Crystal & Symmetry & System & Functional & Calculated band gap [eV] & experiment \\
\hline
Pb1 S1 Se1 Sn1 & - & sheet & DFT-PBEsol & 0.84 & - \\
rock-salt ZrN & Fm$\bar{3}$m & - & vdW-DF-cx & 0.00 & band gap = 0 eV (NaCl type, a metal, no gap) \\
B2AsSb & R3m & - & DFT-r2SCAN & 0.81 & - \\
RbMo3O9 & P6/mmm & - & r²SCAN+rVV10 & 0.00 & - \\